DFT results

Within r2SCAN, Ni3Te4Se2 (space group C2/m) is found to have a C_abs/V of a small sphere in water (400–700 nm) of 17 μm²/μm³ and a C_abs/V of a small sphere in water (700–1350 nm) of 4.3 μm²/μm³.
Mg7IrPt2 (space group P3m1) was studied in r2SCAN, where its C_abs/V of a small sphere in water (400–700 nm) equals 20 μm²/μm³ and its C_abs/V of a small sphere in water (700–1350 nm) equals 4.5 μm²/μm³.
Within r2SCAN, YScZnAl (space group F-43m) is found to have a C_abs/V of a small sphere in water (400–700 nm) of 14 μm²/μm³ and a C_abs/V of a small sphere in water (700–1350 nm) of 3.2 μm²/μm³.
Within r2SCAN, La2Pd3AuSn4 (space group P-4m2) is found to have a C_abs/V of a small sphere in water (400–700 nm) of 22 μm²/μm³ and a C_abs/V of a small sphere in water (700–1350 nm) of 7.4 μm²/μm³.
Within r2SCAN, TiNi12Ge3 (space group P4/mmm) is found to have a C_abs/V of a small sphere in water (400–700 nm) of 14 μm²/μm³ and a C_abs/V of a small sphere in water (700–1350 nm) of 2.4 μm²/μm³.
Within r2SCAN, CaCo4Si6 (space group I-42m) is found to have a C_abs/V of a small sphere in water (400–700 nm) of 7.8 μm²/μm³ and a C_abs/V of a small sphere in water (700–1350 nm) of 3.5 μm²/μm³.
Within r2SCAN, Fe4Rh (space group R-3m) is found to have a C_abs/V of a small sphere in water (400–700 nm) of 14 μm²/μm³ and a C_abs/V of a small sphere in water (700–1350 nm) of 4.8 μm²/μm³.
Within r2SCAN, NbVB (space group I4/mmm) is found to have a C_abs/V of a small sphere in water (400–700 nm) of 12 μm²/μm³ and a C_abs/V of a small sphere in water (700–1350 nm) of 4.4 μm²/μm³.
Within r2SCAN, Fe2PtGe (space group P4/mmm) is found to have a C_abs/V of a small sphere in water (400–700 nm) of 17 μm²/μm³ and a C_abs/V of a small sphere in water (700–1350 nm) of 5.7 μm²/μm³.
SrGa2Sn (space group Pnma) was studied in r2SCAN, where its C_abs/V of a small sphere in water (400–700 nm) equals 13 μm²/μm³ and its C_abs/V of a small sphere in water (700–1350 nm) equals 3.3 μm²/μm³.
Within r2SCAN, SrAg7Zn5 (space group Imm2) is found to have a C_abs/V of a small sphere in water (400–700 nm) of 18 μm²/μm³ and a C_abs/V of a small sphere in water (700–1350 nm) of 2.3 μm²/μm³.
Within r2SCAN, Y3Cu2Ag (space group P4/mmm) is found to have a C_abs/V of a small sphere in water (400–700 nm) of 32 μm²/μm³ and a C_abs/V of a small sphere in water (700–1350 nm) of 6.6 μm²/μm³.
BaSn3Ge (space group Cm) was studied in r2SCAN, where its C_abs/V of a small sphere in water (400–700 nm) equals 13 μm²/μm³ and its C_abs/V of a small sphere in water (700–1350 nm) equals 3.6 μm²/μm³.
Sr2AlSn3 (space group Cm) was studied in r2SCAN, where its C_abs/V of a small sphere in water (400–700 nm) equals 13 μm²/μm³ and its C_abs/V of a small sphere in water (700–1350 nm) equals 5.5 μm²/μm³.
Within r2SCAN, Ta2AuZn (space group P4mm) is found to have a C_abs/V of a small sphere in water (400–700 nm) of 15 μm²/μm³ and a C_abs/V of a small sphere in water (700–1350 nm) of 4.4 μm²/μm³.
Within r2SCAN, CoNiP6 (space group C2/m) is found to have a C_abs/V of a small sphere in water (400–700 nm) of 6.4 μm²/μm³ and a C_abs/V of a small sphere in water (700–1350 nm) of 3.4 μm²/μm³.